{"formula": "monoclinic Ag2Ba5N2", "sg": "C2/m", "xc": "r2SCAN+rVV10", "ħω_p (intraband, unscreened) [eV]": 1.58, "minimum principal-axis bare plasma energy ħω_p,min [eV]": 1.38, "lowest bulk plasmon energy [eV]": 8.18, "fraction of incident sunlight absorbed by an opaque specimen [%]": 61, "luminous transmittance T_lum for a 10 nm thin film [%]": 46, "spectral width of the hyperbolic regime [eV]": 0.00}
{"formula": "hexagonal SnTa3B2", "sg": "P6_3/mmc", "xc": "DFT (r2SCAN)", "ħω_p (intraband, unscreened) [eV]": 4.42, "minimum principal-axis bare plasma energy ħω_p,min [eV]": 3.64, "lowest bulk plasmon energy [eV]": 20.43, "fraction of incident sunlight absorbed by an opaque specimen [%]": 46, "luminous transmittance T_lum for a 10 nm thin film [%]": 23, "spectral width of the hyperbolic regime [eV]": 0.00}